DFT results

NdSmGeI2 (P3m1) / r²SCAN+rVV10 / shortest Sm–Ge distance: 2.96 Å / shortest Nd–Ge distance: 2.99 Å / shortest Sm–I distance: 3.20 Å / shortest Nd–I distance: 3.23 Å
Ga₅BN₆ (P3m1, No. 156) / PBEsol (remark: doubtful: two programs disagree under PBEsol) / Vickers hardness (empirical model): 6.413 GPa